First-principles data

r2SCAN+rVV10 and HSE06 gives monoclinic C$_5$H$_4$MnN$_2$O$_5$ (P2$_1$, #4) a highest polar LO phonon frequency of 3509 1/cm.

DFT-r2SCAN gives trigonal copper(I) phosphate (P-3m1, #164) a highest polar LO phonon frequency of 1084 1/cm.

r2SCAN and r2SCAN+rVV10 predicts that monoclinic chromyl fluoride (P2$_1$/c, #14) has a highest polar LO phonon frequency of 1113 1/cm.

r2SCAN and r2SCAN+rVV10 gives rock-salt strontium polonide a highest polar LO phonon frequency of 144 1/cm.